First-principles data

crystal	symmetry	case	method	result
Ba2GeSb4S10	#135	point defect As_Ge	r²SCAN+rVV10 with HSE06 band edges	(+/-) CTL above the VBM 1.16 eV; (+/-) CTL below the CBM 0.70 eV
CuCaSi	#187	-	r2SCAN meta-GGA	Ca 3d PDOS at E_F (states/eV/Ca atom) 0.32; Cu 3d PDOS at E_F (states/eV/Cu atom) 0.15; Si 3p PDOS at E_F (states/eV/Si atom) 0.79